Simulation summary

Al₂ZnSiN₄ [No. 121], temperature: 300, grain: 20 | r²SCAN | highest principal lattice thermal conductivity (LTC) at 300 K from an r2SCAN phonon BTE calculation: 72.41 W/(m K) | direction-averaged phonon thermal conductivity of the isotopically pure crystal at 300 K from the Boltzmann transport equation with r2SCAN: 74.38 W/(m K) | four-phonon contribution to the total scattering rate of heat-carrying phonons at 300 K (BTE, r2SCAN): 2.1 % | MFP below which phonons contribute 50% of κ_lat at 300 K (r²SCAN, BTE): 351.1 nm | r2SCAN phonon thermal conductivity in the a direction at 300 K from Boltzmann transport theory: 69.83 W/(m K) | BTE-calculated b-direction phonon thermal conductivity κph at 300 K in r2SCAN: 69.83 W/(m K)
InGd₃O₆ [No. 36] | r²SCAN | valence-band separation Ev1 − Ev2 within the VBM spin channel: 0.03 eV
Ca₃As₂P [No. 189] | HSE | theoretical largest energy gap near the Fermi level: 0.490 eV | theoretical HOMO-LUMO gap: 0.490 eV
SnRhRuY [No. 216] | r²SCAN | enthalpy of formation: -0.64 eV per atom